Simulation summary

With r2SCAN shifted to the HSE06 gap, we obtain for monoclinic TcLa₂O₆ in P2₁/c a RI at 589 nm (vibration direction 56° from a) of 1.36, a refractive index at 589 nm for light polarized along b of 1.84 and a refractive index at 589 nm at 24° to the c axis of 2.03. With r2SCAN, we obtain for Y2Rh5InGe2 in P4/mbm a density of states at the Fermi level of 0.24 per eV per atom. Calculations on orthorhombic Mg₃K₂GeP₄ in C222 with PBEsol (remark: doubtful) yield a m_h* (harmonic average over directions) of 0.711 m_e. With r2SCAN+rVV10 with HSE06 band edges, we obtain for a LaCrO₃(001) (Pnma)/InAs(110) (F4̄3m) stack a valence band discontinuity ΔE_v (positive if higher in LaCrO₃) of -1.82 eV and a conduction band discontinuity ΔE_c (positive if higher in LaCrO₃) of 2.29 eV. Calculations on Pb3MnBr8 in C222 with r2SCAN+U+rVV10 yield an E_hull of 60 meV atom⁻¹, a mass density of 5.19 g/cm³ and a formation energy per atom including spin-orbit coupling of -0.976 eV per atom. With r2SCAN, we obtain for cubic CoFe₄Ta in F4̄3m a magnetic moment at the Ta site of -0.67 μB, a magnetic moment at the Fe site of 2.38 μB and a magnetic moment at the Co site of 1.93 μB. Calculations on tetragonal ordered ZnSn₀.₅Si₀.₅P₂ in I4̄ with PBEsol yield a m_h* (harmonic average over directions) of 0.223 m_e, a Hill-averaged shear modulus G_H of 46.40 GPa, a Young's modulus E in the Hill approximation of 117.0 GPa, an elastic tensor component C11 of 124.2 GPa, an elastic tensor component C12 of 59.00 GPa and an elastic tensor component C13 of 61.48 GPa. With HSE06 with spin–orbit coupling, we obtain for the GaN/Ga0.9375In0.0625N heterojunction on Ga0.9375In0.0625N(101̄0) a conduction band discontinuity ΔE_c (positive if higher in Ga0.9375In0.0625N) of -0.150 eV, a computed E_g(GaN) of 3.10 eV and a computed E_g(Ga0.9375In0.0625N) of 2.94 eV. Calculations on monoclinic EuCO₂Cl in C2/m with r2SCAN yield a magnetic moment at the Eu site of 6.66 μB and a magnetic moment at the C site of 0.03 μB. With r2SCAN+rVV10, we obtain for monoclinic Pb₂Cs₂Te₃ in C2/c a shear modulus of elasticity of 7 GPa and an E of 19 GPa. Calculations on CuSn(NH3)2(OH)6 in P-1 with r2SCAN+rVV10 and HSE06 yield a max. polar LO freq. of 3577 cm⁻¹. With HSE06, we obtain for monoclinic Al₂InP₃ in Cc a net magnetic moment μ of 0.00 Bohr magnetons per atom. Calculations on tetragonal Au₃RuSc₄ in P4/mmm with r2SCAN yield a plasma frequency of 4.86 eV, a square root of the mean-square Fermi velocity of 5.45 ×10⁵ m/s, a product of resistivity and mean free path of 12.2 ×10⁻¹⁶ Ω m², a smallest principal plasma frequency of 4.33 eV, a maximum Drude plasma frequency of 5.11 eV and a ρλ product along the best axis of 11.5 ×10⁻¹⁶ Ω m². With PBEsol, we obtain for monoclinic CsHSe in P2₁/m a lowest zone-centre optic mode frequency (negative when imaginary) of 15.66 cm⁻¹, a mean high-frequency relative permittivity of 3.196 and a polarization-averaged long-wavelength refractive index of 1.788. With optB88-vdW, we obtain for rock-salt InN (under biaxial strain of -0.8% in the (110) plane) a lowest zone-centre optic mode frequency (negative when imaginary) of 239.3 cm⁻¹. Calculations on tetragonal Bi₂Y₄Sb in I4̄2d with r2SCAN+rVV10 yield a logarithmic derivative of the magnetic moment with respect to volume of 1.04 and a B of 65.1 GPa.